compound & symmetry & method & result & experiment \\
\hline
LaZn2P2 & P-3m1 & DFT (r2SCAN) & G 39.3 GPa; Young's modulus of elasticity 102 GPa; Poisson ratio 0.30; mass per unit volume 5.49 g/cc; inverse volume compressibility 82.0 GPa; universal anisotropy factor A$_U$ 0.78 & - \\
NaLiO$_2$ & P6$_3$/mmc & DFT (r2SCAN) & G 45.0 GPa; Young's modulus of elasticity 111 GPa; Poisson ratio 0.23; mass per unit volume 2.56 g/cc; inverse volume compressibility 69.0 GPa; universal anisotropy factor A$_U$ 0.18 & - \\
CoAl2S4 & Fd-3m & DFT (r2SCAN) & G 48.8 GPa; Young's modulus of elasticity 125 GPa; Poisson ratio 0.28; mass per unit volume 3.23 g/cc; inverse volume compressibility 93.2 GPa; universal anisotropy factor A$_U$ 0.85 & - \\
InMnBa$_{2}$Se$_{5}$ & #36 & r2SCAN+rVV10 & G 12.7 GPa; Young's modulus of elasticity 34.5 GPa; Poisson ratio 0.36; mass per unit volume 5.47 g/cc; inverse volume compressibility 39.9 GPa; universal anisotropy factor A$_U$ 2.2 & - \\
C$_6$H$_5$O$_4$N$_3$ & P2$_1$/c & r2SCAN+rVV10 & G 8 GPa; Young's modulus of elasticity 21 GPa & - \\
BaMnO$_2$Se & Cmcm & DFT (r2SCAN) & G 26.5 GPa; Young's modulus of elasticity 68.1 GPa; Poisson ratio 0.29; mass per unit volume 4.87 g/cc; inverse volume compressibility 43.8 GPa; universal anisotropy factor A$_U$ 2.4 & - \\
alpha-tin(II) tungstate & - & DFT (r2SCAN) & G 44 GPa; Young's modulus of elasticity 111 GPa & - \\
Li4CaSeI4 & P3m1 & DFT (r2SCAN) & G 8 GPa; Young's modulus of elasticity 21 GPa & - \\
Ca$_5$TeSe$_4$ & I4/m & r2SCAN+rVV10 & G 34.6 GPa; Young's modulus of elasticity 84.5 GPa; Poisson ratio 0.22; mass per unit volume 3.96 g/cc; inverse volume compressibility 50.7 GPa; universal anisotropy factor A$_U$ 0.41 & - \\
La$_3$Pd$_4$ & R$\bar{3}$ & DFT (r2SCAN) & G 16.4 GPa; Young's modulus of elasticity 45.9 GPa; Poisson ratio 0.40; mass per unit volume 8.50 g/cc; inverse volume compressibility 76.8 GPa; universal anisotropy factor A$_U$ 0.48 & - \\
Rh3In4 & R-3m & DFT (r2SCAN) & G 54.7 GPa; Young's modulus of elasticity 145 GPa; Poisson ratio 0.33; mass per unit volume 9.95 g/cc; inverse volume compressibility 138 GPa; universal anisotropy factor A$_U$ 0.11 & - \\
Na$_2$Li$_2$Mn$_2$P$_2$S & I4mm & DFT (r2SCAN) & G 34 GPa; Young's modulus of elasticity 82 GPa & - \\
titanium iodate (Ti(IO$_3$)$_4$) & P$\bar{1}$ & DFT (r2SCAN) & G 15.3 GPa; Young's modulus of elasticity 38.7 GPa; Poisson ratio 0.26; mass per unit volume 4.77 g/cc; inverse volume compressibility 23.9 GPa; universal anisotropy factor A$_U$ 6.1 & Ti(IO3)4 (phase not stated): density = 4.08 g/cm³ (305 K, pycnometry) \\
Th(HSO$_4$)$_2$(SO$_4$) & P$\bar{1}$ & DFT (r2SCAN) & G 23.5 GPa; Young's modulus of elasticity 60.0 GPa; Poisson ratio 0.28; mass per unit volume 3.82 g/cc; inverse volume compressibility 40.4 GPa; universal anisotropy factor A$_U$ 1.2 & - \\
Sr2CaGeN & P4/mmm & r2SCAN+rVV10 & G 36.5 GPa; Young's modulus of elasticity 88.8 GPa; Poisson ratio 0.22; mass per unit volume 3.97 g/cc; inverse volume compressibility 52.0 GPa; universal anisotropy factor A$_U$ 0.11 & - \\
Ca$_2$CdS$_3$ & Fdd2 & DFT (r2SCAN) & G 8 GPa; Young's modulus of elasticity 24 GPa & - \\